At the optB86b-vdW level, LaRhH6 (R-3m) (remark: doubtful) shows an electron band mass of 0.59 m0.

At the hybrid DFT (HSE06) level, orthorhombic Ru₇IrO₁₆ (Immm, #71) shows a valence band DOS mass of 0.59 m0 and an effective DOS Nv (T = 300 K) of 1.1e+19 per cm³.

According to DFT (r2SCAN), tetragonal NaAgAl₂S₄ (I4̄2m, #121) has a V/N of 21.9 Å³/atom.

According to DFT (r2SCAN), hexagonal Cr₂Nb₃N₆ (P6₃/mcm, #193) has a maximum local magnetic moment of 2.21 μ_B, a magnetic polarization J of 0.36 T, a magnitude of the spin polarization at the Fermi level of 53 % and an energy change from FM to the most stable non-FM ordering of 73 meV per magnetic atom.

According to r²SCAN + SOC, FeRh4PdGa2 (P4/mmm) has a Pd orbital moment for magnetization along the c axis of 0.061 μ_B.

At the DFT (r2SCAN) level, orthorhombic Sc₆MgAl₅ (Cmmm, #65) shows a plasma frequency of 3.08 eV, a root-mean-square Fermi velocity of 4.13 ×10⁵ m/s, a ρλ of 22.4 ×10⁻¹⁶ Ω m², a minimum plasma frequency of 2.76 eV, an ωp,max of 3.33 eV and an electrical resistivity times electron mean free path (ρ·λ) for transport along the best axis of 19.9 ×10⁻¹⁶ Ω m².

According to DFT (r2SCAN), monoclinic NaCrP₂S₇ (C2, #5) has an average QTAIM charge of Na of 0.91 e, an average QTAIM charge of Cr of 1.42 e, an average QTAIM charge of P of 1.60 e and an average QTAIM charge of S of -0.79 e.

At the hybrid DFT (HSE06) level, rhombohedral In₂GaCrBr₆ (R3̄, #148) shows a calculated energy band gap of 1.55 eV.

According to PET-OMAD-S (machine-learned potential), Pd2Au2Sn (I4/mmm) has a lowest zone-center optical phonon frequency (negative if imaginary) of 79.86 cm⁻¹.

At the DFT (r2SCAN) level, rhombohedral ZrSi₄C₅ (R3m, #160) (lattice fixed to that of TiSi₄C₅) shows an average nearest-neighbour interatomic distance of 1.877 Å and an average Zr-site bond length (4 nearest neighbors) of 2.084 Å.

According to r²SCAN+rVV10, rhombohedral GdTa₆Cl₁₈ (R3̄, #148) has an opposite-spin valence band edge below the VBM of 1.21 eV and an opposite-spin conduction band edge above the CBM of 1.19 eV.

At the DFT (r2SCAN) level, trigonal Na₂BaMg(PO₄)₂ (P3̄, #147) shows a K/G of 1.70, a longitudinal wave speed cL of 6.35 km s⁻¹, a shear wave velocity of 3.64 km s⁻¹, an average sound velocity of 4.05 km s⁻¹, a T_Debye of 525 K and a minimum phonon thermal conductivity of 1.4 W m⁻¹ K⁻¹.